When CuMnHfSe4 [Imma] is calculated with r2SCAN + spin-orbit coupling, the copper orbital moment m_orb for S ∥ c is 0.006 μB and the hafnium orbital moment m_orb for S ∥ c is -0.004 μB.
When the Pnma Sb2S3(100)/P-4m2 InGaAs2(001) [zincblende (100)] heterojunction is calculated with r2SCAN+rVV10 with HSE06 band edges, the VBO (film relative to the substrate) is -1.60 eV and the CBO (film relative to the substrate) is -0.38 eV.
When K2Os(NO)(NO2)2Cl3 [P21/m] is calculated with r²SCAN, the electron effective mass along b is 4.3 mₑ, the electron effective mass along a direction 2° from [001] is 5.8 mₑ and the me* (2° from a*) is 34 mₑ.
We ran HSE12s on K2RuCl6 [P-3m1] and found that its magnetic moment is 0.22 μB per atom.
We ran r2SCAN+DMFT at 1200 K on Al3TiO6 [P1] (double counting: following, bands: r2scan, kelvin: 1200) and found that its DMFT magnetic-ion character of the band-edge states (lesser of the two edge values, 0 if there is no gap or a broad band defines it) is 90 %.
When O vacancy in C4H8Li2O8 [P-1] (site 2i at 0.47 0.02 0.72) is calculated with DD-RSH-CAM, the (+2/+1) level relative to the valence band maximum is 1.80 eV, the (+2/+1) level's depth below the conduction band minimum is 7.84 eV, the (+1/0) level relative to the valence band maximum is 2.70 eV and the (+1/0) level's depth below the conduction band minimum is 6.94 eV.
We ran r2SCAN+U on NbVF6 [P-1] and found that its shortest Nb–F distance is 1.98 Å and its shortest V–F distance is 2.05 Å.
When CsCd2NpBr8 [P-3] is calculated with r2SCAN+rVV10, the atomic volume is 35.1 Å³ per atom.
When CuBSeS [P-4] (2 + 2 superlattice) is calculated with GGA-PBEsol, the photon energy at which the absorption coefficient reaches 10 μm⁻¹ is 2.683 eV, the reflectance at 589 nm is 31.96 %, the RI at 589 nm is 3.601, the k at 589 nm is 0.045, the RI at 193 nm is 2.749 and the k at 193 nm is 1.815.
When La12Fe6Sn [Im-3] is calculated with r²SCAN, the volume scaling exponent of the magnetic moment is 0.81 and the bulk modulus −V(∂P/∂V) is 36.9 GPa.
When Hf3TiC2N2 [Pmm2] (on the lattice of Hf3ZrC2N2) is calculated with r²SCAN, the density of states N(E) averaged over approximately EF ± 0.2 eV is 0.228 states/eV per atom.
When Mn3Be [Fm-3m] is calculated with r²SCAN, the site magnetic moment (max.) is 3.61 μB, the magnetization is 0.87 T and the absolute value of the spin polarization at EF is 2 %.
When TiAgAuZn [F-43m] is calculated with r²SCAN, the Re(ε) at 633 nm is 1.1 and the imaginary permittivity ε″ at 633 nm is 12.
When Si vacancy in high-temperature clinoenstatite (MgSiO3) [C2/c] is calculated with r2SCAN with HSE06 band edges (remark: further charges may be stable), the (+2/+1) level relative to the valence band maximum is 0.67 eV, the (+2/+1) level's depth below the conduction band minimum is 5.92 eV, the (+1/0) level relative to the valence band maximum is 1.50 eV, the (+1/0) level's depth below the conduction band minimum is 5.08 eV, the (−3/−4) level relative to the valence band maximum is 3.97 eV and the (−3/−4) level's depth below the conduction band minimum is 2.61 eV.
We ran r2SCAN+U on Bi2NiUO8 [Cmmm] and found that its Bi 6s PDOS at EF (states/eV/Bi atom) is 0.21, its Bi 6p PDOS at EF (states/eV/Bi atom) is 0.008, its Ni 3d PDOS at EF (states/eV/Ni atom) is 0.017, its U 6d PDOS at EF (states/eV/U atom) is 0.028, its U 5f PDOS at EF (states/eV/U atom) is 0.31 and its O 2p PDOS at EF (states/eV/O atom) is 0.12.
When GaAl2PAs2 [P3m1] (+1.2% biaxial strain in the (0001) plane) is calculated with HSE, the computed Eg (direct) is 2.157 eV, the total energy per atom referenced to zero strain is 3.475 meV/atom and the average in-plane stress (tensile positive) is 2.106 GPa.
We ran r2SCAN+U on Sr2BiCoO6 [I4/m] and found that its convex hull distance ΔE_hull is 36 meV/atom, its density is 6.80 g/cc and its heat of formation with spin-orbit effects included is -1.961 eV per atom.
When TbCu(SO4)(OH)3 [Pnma] is calculated with r2SCAN+U, the paramagnetic Curie temperature θp with 4f moments omitted is 12 K.
We ran r²SCAN on Sr3Cu8Zn3 [Immm] and found that its average Bader volume of Sr is 20.1 Å³, its average Bader volume of Cu is 18.3 Å³ and its average Bader volume of Zn is 18.3 Å³.
When Cd3BeSe4 [P-43m] is calculated with r2SCAN+rVV10 and r2SCAN, the maximum thickness-shear-mode (TSM) coupling coefficient k² is 1.1 %, the highest e31,f under substrate clamping is 0.17 C/m2 and the highest piezoelectric harvester figure of merit is 0.3 GPa.
We ran r2SCAN+rVV10 on C3H5F6FeN4O3P [P-1] and found that its average Bader volume of Fe is 11.0 Å³, its average Bader volume of C is 9.1 Å³, its average Bader volume of P is 2.2 Å³, its average Bader volume of O is 15.6 Å³, its average Bader volume of N is 13.8 Å³ and its average Bader volume of H is 6.1 Å³.
We ran r²SCAN on TaRh5 [Cmmm] and found that its formation energy from the elements is -0.42 eV per atom.
When CoIrF6 [R-3] (at 3 GPa) is calculated with r2SCAN+rVV10, the density of states N(E) averaged over approximately EF ± 0.2 eV is 0.533 states/eV per atom, the degree of spin polarisation around EF is -93.66 % and the maximum atom-resolved spin moment is 2.847 μB.
When Ba2BS6 [P21/c] is calculated with r2SCAN+rVV10, the average Bader volume of Ba is 26.6 Å³, the average Bader volume of B is 4.1 Å³ and the average Bader volume of S is 28.1 Å³.
We ran r²SCAN on Ca2Au2Hg3 [Cmmm] and found that its volume-normalised absorption cross-section of a small spherical particle in water over 400–700 nm is 22 μm²/μm³ and its volume-normalised absorption cross-section of a small spherical particle in water over 700–1350 nm is 4.8 μm²/μm³.
We ran r²SCAN on La5ScMg2 [I4/mmm] and found that its magnetic moment is 0.00 μB per atom.
When La4SiSeS2 [P2/m] is calculated with r2SCAN+rVV10, the reflectivity at 450 nm is 25 %, the reflectivity at 550 nm is 25 %, the reflectivity at 633 nm is 30 % and the reflectivity at 650 nm is 30 %.
We ran r2SCAN and HSE06 on γ-Cu2V2O7 and found that its frequency of the highest polar LO mode is 1000 cm⁻¹.
When Ni7Sn2GeAs2 [I4/mmm] is calculated with r²SCAN, the N(EF) is 0.30 per eV per atom.
We ran r²SCAN on LaNi9In2 [P4/mbm] and found that its atomic volume is 13.8 Å³ per atom.
We ran r²SCAN on Ca3RhC4 [Immm] and found that its atomic volume is 14.5 Å³ per atom.
When YAgOS [Pcca] is calculated with r²SCAN, the formation energy from the elements is -2.19 eV per atom.